Compound  Space group  Method  Result
orthorhombic KNbO$_{3}$  -  MACE-MPA-0 (machine-learned potential)  volume of the unit cell (Z = 2) 137.4 Å³
augelite (Al$_{2}$(PO$_{4}$)(OH)$_{3}$)  -  r²SCAN  unit cell volume 495.0 Å³; number of formula units Z 4
triclinic Mn$_{3}$Fe$_{9}$Rh  P1  r²SCAN  volume of the conventional unit cell 162.0 Å³; number of atoms in the cell 13; volume per atom 12.46 Å³
orthorhombic Ca$_{2}$PdZn$_{2}$  Immm  r²SCAN+SOC  conventional cell volume (10 atoms) 217.9 Å³